Calculated properties

According to optB88-vdW, SnPtS4 (C2/m, No. 12) has an electron band mass of 0.40 m0. According to DFT (PBEsol), rock-salt LiCl (Fm-3m) (at 4 GPa) has an electron band mass of 0.42 m0.